Computed values

At the GGA-PBEsol level, Cs4CuHgAs2 (C2/m) shows a density of states within about 0.2 eV of the Fermi level of 0.515 states/eV per atom.
At the r²SCAN level, a neutral S vacancy in YAsS (Pnma) (S-rich) shows a unrelaxed formation energy of 4.72 eV and a change of net moment of 0.0 μB.
According to r²SCAN, a (110)-oriented tetragonal In1 Mg1 surface (I4_1/a) has a work function of 3.9 eV.
At the r²SCAN level, monoclinic Pd1 Sc2 Zn6 (C2/m) shows a plasma frequency of 4.00 eV, a rms Fermi velocity of 4.79 ×10⁵ m/s, a resistivity times mean free path of 15.7 ×10⁻¹⁶ Ω m², a lowest plasma frequency of 3.41 eV, a highest plasma frequency of 4.54 eV and a resistivity times mean free path along best axis of 12.2 ×10⁻¹⁶ Ω m².
According to r²SCAN, orthorhombic O1 Pd1 Zr3 (Cmcm) has a bulk modulus of 160 GPa.
At the r²SCAN level, orthorhombic Bi2 Co2 Nb1 Sc1 (Pmn2_1) shows a mean electron mass of 1.50 electron masses.
At the r²SCAN level, rhombohedral Mg1 O6 Ti3 (R3) shows a volume of 10 Å³ per atom.
According to r²SCAN, tetragonal Ag2 Cs2 F7 Rb1 (I4/mmm) has an electrons per atom (filled shells, F 2p) of 5.7 and a band centre from the Fermi level (filled shells, F 2p) of -3.41 eV.
According to r²SCAN+rVV10, monoclinic Cr1 Rh1 Se4 (C2/m) has a states at the Fermi level per eV per atom of its element (Cr 3d) of 0.42, a states at the Fermi level per eV per atom of its element (Rh 4d) of 0.65 and a states at the Fermi level per eV per atom of its element (Se 4p) of 0.58.
At the r²SCAN level, tetragonal Ba1 Ge1 P2 (I-42d) shows a calculated band gap of 0.8 eV.
According to r²SCAN, cubic Ba2 H6 Ru1 (Fm-3m) has a highest polar longitudinal frequency of 1467 cm-1.
According to r²SCAN, orthorhombic Al5 As1 N3 P1 (Imm2) has a density of 3.344 g/cm³, a mean distance to the nearest neighbour of 2.065 Å, a lattice constant a of 3.471 Å, a lattice constant b of 3.472 Å, a lattice constant c of 23.31 Å and a mean distance from the Al site to its first shell of neighbours of 2.078 Å.
At the r²SCAN level, monoclinic LiVO3 (C2/c) shows an elongation of the equilibrium shape of 1.45, a flatness of the equilibrium shape of 1.02, a share of the equilibrium shape on its main form of face of 58 %, a mean surface energy of the equilibrium shape of 0.40 J/m², a formation energy of a 5 nm particle of -2.487 eV per atom and a sphericity of the equilibrium shape of 0.87.
According to r²SCAN with HSE06 band edges, H_i in zircon-type ErPO4 (remark: further charges may be stable; 4f levels left out) has a transition level above valence band (+1/-1) of 4.91 eV and a transition level below conduction band (+1/-1) of 3.18 eV.
According to HSE06 with r²SCAN's spin-orbit shift, monolayer PtSSe stacked on monolayer SnSb2Te4 has a calculated lower sheet's gap of 0.585 eV and a calculated upper sheet's gap of 2.111 eV.
According to r²SCAN, the Ru 3d core level of RuAl6 (Cmcm) (reference: ruthenium, in space group 194) has a binding energy from the Fermi level of 279.90 eV, a binding energy shift of -0.10 eV, an initial state part of the shift of -0.46 eV and a screening part of the shift of 0.36 eV.
At the vdW-DF-cx level, cubic C1 Mg2 (Fm-3m) (biaxial ε∥ = +3%, (001) plane) shows a calculated band gap of 0.6 eV.
At the HSEsol level, a (001)-oriented cubic F3 Sn1 surface (Fm-3m) (film 8.7 angstroms in thickness) shows a surface ionization energy of 8.9 eV.
According to r²SCAN+U+rVV10, C4H6NiO6 (P21/c) has an isochoric specific heat at 298 K of 0.884 J/(g K).
At the HSE level, orthorhombic As1 Hg1 P1 (I2_12_12_1) (remark: doubtful: it includes the strain energy of another functional's geometry) shows an energy of formation of 0.0 eV per atom.
According to r²SCAN+rVV10 with dielectric-dependent hybrid r²SCAN band edges, CuInSe2(110) with a ZnSnP2(110) overlayer (remark: not checked against measurements) has a valence offset (film less substrate) of -0.10 eV and a conduction offset (film less substrate) of 0.90 eV.
At the r²SCAN with HSE06 band edges level, V_Cu in orthorhombic Cu1 Mg1 P1 (Pnma) (at the allowed chemical potentials that minimize its formation energy) shows a formation energy with Fermi level at valence band top (charge 0) of 0.36 eV and a formation energy with Fermi level at valence band top (charge -1) of 0.37 eV.
According to r²SCAN, hexagonal Al3 Nb1 Ti3 (P6_3/m) has a permittivity at 633 nm (ε1) of 0.23 and a permittivity at 633 nm (ε2) of 25.
At the r²SCAN level, orthorhombic Ag3 Pt5 (Amm2) shows an energy of formation of 0.0 eV per atom.